Simulation summary

Task: estimate the r²SCAN result for AlCsNa2O3 (C2/m, #12).
Answer: formation energy -2.16 eV per atom

Task: estimate the r²SCAN result for Ca2Ga4Ir3Mg (P-4m2, #115).
Answer: formation energy -0.58 eV per atom

Task: estimate the r²SCAN+U result for Ba3Ce2O6 (C2/m).
Answer: formation energy -3.19 eV per atom

Q: What does r²SCAN+U give for CuLaO3Rb (C2/m, #12)?
A: The formation energy is -2.24 eV per atom.

Task: estimate the r²SCAN+rVV10 result for SrPb5Br12 (C2/m).
Answer: formation energy -1.24 eV per atom

Q: What does r²SCAN give for Cd5Li4 (I4/mmm)?
A: The formation energy is -0.21 eV per atom.

Task: estimate the r²SCAN result for Ca2Ge3Ir4Sb (P-4m2, #115).
Answer: formation energy -0.64 eV per atom

Q: What does r²SCAN give for BaNiZn3 (Cmcm)?
A: The formation energy is -0.17 eV per atom.

Q: What does MACE-MPA-0 (machine-learned potential) give for Hg4S4SeZn (R3m, #160)?
A: The formation energy is -0.26 eV per atom.

Task: estimate the r²SCAN result for NpSe (Fm-3m).
Answer: formation energy -1.64 eV per atom

Q: What does r²SCAN give for AgF6Na (R-3, #148)?
A: The formation energy is -1.44 eV per atom.

Q: What does r²SCAN+rVV10 give for Bi31GdO16Se32 (P1, #1)?
A: The formation energy is -0.79 eV per atom.

Task: estimate the r²SCAN+rVV10 result for CrGe2La6Se14 (P1, #1).
Answer: formation energy -1.72 eV per atom

Task: estimate the PET-MAD-S 1.6 (machine-learned potential) result for In6P5Sb (C222).
Answer: formation energy -0.32 eV per atom

Task: estimate the r²SCAN result for CsPb2O4 (R3m).
Answer: formation energy -1.14 eV per atom

Q: What does r²SCAN give for CrGa2Ir4Mg (P4/mmm, #123)?
A: The formation energy is -0.48 eV per atom.

Q: What does r²SCAN give for CN4Ti8 (P-4m2, #115)?
A: The formation energy is -1.44 eV per atom.

Task: estimate the r²SCAN result for Be35C36N72Pb (I-42m, #121).
Answer: formation energy -0.51 eV per atom

Task: estimate the optB86b-vdW result for CaI4K2 (C2/m, #12) (remark: doubtful: it includes the strain energy of another functional's geometry).
Answer: formation energy -1.86 eV per atom

Q: What does r²SCAN give for Ga2Mg4Pd (Cmmm, #65)?
A: The formation energy is -0.32 eV per atom.

Q: What does PET-OMat-S (machine-learned potential) give for N4WZn3 (I-42m, #121)?
A: The formation energy is -0.31 eV per atom.

Q: What does r²SCAN give for In4BNP4 (R3m)?
A: The formation energy is -0.02 eV per atom.

Task: estimate the MACE-MPA-0 (machine-learned potential) result for In2Sc2Se3Te (R3m, #160).
Answer: formation energy -1.10 eV per atom

Q: What does GGA-PBEsol give for BaH4N4Sr3 (Imm2, #44)?
A: The formation energy is -0.74 eV per atom.

Task: estimate the MACE-MPA-0+D3(BJ) (machine-learned potential) result for CdHgSe2 (I-42d, #122).
Answer: formation energy -0.38 eV per atom

Task: estimate the r²SCAN result for Co3CuNi3 (Cm, #8).
Answer: formation energy 0.04 eV per atom

Task: estimate the GGA-PBEsol result for AlGa5N2P4 (P3m1, #156).
Answer: formation energy -0.28 eV per atom

Q: What does r²SCAN+rVV10, corrected for spin-orbit coupling give for bismuth oxide iodate (BiO(IO3)) (Pca21, #29)?
A: The formation energy is -0.77 eV per atom.

Task: estimate the r²SCAN result for B3LaO10Yb4 (Cm, #8).
Answer: formation energy -3.13 eV per atom

Task: estimate the GGA-PBEsol result for H2N2SnTi (P4mm, #99).
Answer: formation energy 0.01 eV per atom

Task: estimate the r²SCAN+D3(BJ)-ATM result for AlLaPtSi2 (I4mm, #107).
Answer: formation energy -0.89 eV per atom

Q: What does r²SCAN+rVV10 give for Bi2Po3 (R-3m, #166)?
A: The formation energy is -0.16 eV per atom.